DFT results

PBE run on SrPSe3 in P21/c finished: total spin moment = 0.00 μB/formula unit
r2SCAN run on hexagonal ZrSiB in P63/mmc, no. 194 finished: total magnetic moment per formula unit = 0.00 μB